DFT results

crystal, symmetry, method, bulk modulus [GPa]
tetragonal Mg₃RhCd₂, P4/mmm, DFT (PBEsol), 68